Computed values

With r2SCAN+rVV10, we obtain for C₁₁H₁₄O₈ [P2₁, #4] an E above hull of 244 meV/atom, a cohesive energy of the solid of 4.75 eV per atom and a calculated density of 1.49 g/cc.